r2SCAN gives Nb1 O7 Y3 (space group C222₁) an elastic constant C44 of 101 GPa, an elastic constant C55 of 95.3 GPa and an elastic constant C66 of 67.8 GPa.